Calculated properties

GW (G0W0 from r2SCAN) gives BaYGe4N7 (P63mc) a calculated bandgap energy of 3.07 eV.